Calculated properties

## GaMgAg₂F₇ (No. 74), neutral gallium vacancy, Ga-rich conditions
r²SCAN results
unrelaxed formation energy: 13.30 eV

## C₁₄H₈N₂O₂ (No. 14)
r2SCAN+rVV10 shifted to the HSE06 gap results
refractive index at long wavelengths: 1.95
electronic permittivity: 3.82
refractive index at 589 nm: 2.09
birefringence at long wavelengths: 0.326
birefringence at 589 nm: 0.463
Abbe number: 7.6